Computed values

monoclinic La4Sb2AsTe (P2/m) / r²SCAN+rVV10 / lightness (L*) 65 / a* -1 / b* value -1 / C* (CIELAB color) 2
Na7LiO8 (C2/m) / BLYP+D3 (remark: doubtful: it includes the strain energy of another functional's geometry) / enthalpy of formation -1.5 eV/atom
monoclinic Cs2LiPdF6 (C2/m) / r²SCAN / effective density of states in the valence band at 300 K 1.2e+21 per cm³ / energy offset ΔE to the next same-spin valence band 1.46 eV / separation of the valence-band edges of the two spin channels 1.33 eV
orthorhombic Ca2BiMnO6 (Cmc2_1), T/K = 600 / r²SCAN+U / median speed of heat-carrying phonons along the highest-κ direction 2.1 km s⁻¹ / median phonon lifetime (heat-carrying modes, κ_max direction) 2.6 ps